Calculations on orthorhombic Na₂PtO₃ (Fddd) with r2SCAN meta-GGA yield a vibrational entropy (50 K) of 5.4 J/(mol K), a vibrational entropy (100 K) of 24.0 J/(mol K), a vibrational entropy (200 K) of 71.4 J/(mol K), a vibrational entropy (298 K) of 113.4 J/(mol K), a vibrational entropy (600 K) of 205.2 J/(mol K) and a vibrational entropy (1000 K) of 278.4 J/(mol K).

With r2SCAN meta-GGA, we obtain for monoclinic Ca₂YNbO₆ (P2₁/c) a vibrational entropy (50 K) of 11 J/(mol K), a vibrational entropy (100 K) of 49 J/(mol K), a vibrational entropy (200 K) of 135 J/(mol K), a vibrational entropy (298 K) of 208 J/(mol K), a vibrational entropy (600 K) of 362 J/(mol K) and a vibrational entropy (1000 K) of 484 J/(mol K).

Calculations on orthorhombic SrGa₂Te₄ (Cccm) with r²SCAN+rVV10 yield a vibrational entropy (50 K) of 56.0 J/(mol K), a vibrational entropy (100 K) of 133.7 J/(mol K), a vibrational entropy (200 K) of 238.7 J/(mol K), a vibrational entropy (298 K) of 304.5 J/(mol K), a vibrational entropy (600 K) of 424.9 J/(mol K) and a vibrational entropy (1000 K) of 513.1 J/(mol K).

With r²SCAN+U, we obtain for rhombohedral Ba₄Mn₃ZrO₁₂ (R3̄m) a vibrational entropy (50 K) of 34 J/(mol K), a vibrational entropy (100 K) of 116 J/(mol K), a vibrational entropy (200 K) of 286 J/(mol K), a vibrational entropy (298 K) of 428 J/(mol K), a vibrational entropy (600 K) of 734 J/(mol K) and a vibrational entropy (1000 K) of 978 J/(mol K).